Computed values

When Sr₂Au₄Zn₃Ge in P-4m2 is calculated with DFT (r2SCAN), the field gradient Vzz (Sr) is 0.70 ×10²¹ V/m², the field gradient's asymmetry (Sr) is 0.92, the quadrupole coupling size (Sr) is 5.19 MHz, the highest NQR line (Sr) is 0.803 MHz, the field gradient Vzz (Ge) is -3.94 ×10²¹ V/m² and the field gradient's asymmetry (Ge) is 0.00.

We ran DFT (LDA) on a neutral N interstitial in CaNiCuSi2 in I-4m2 (25-atom cell) and found that its density of states within about 0.4 eV of the Fermi level is 0.396 states/eV per atom.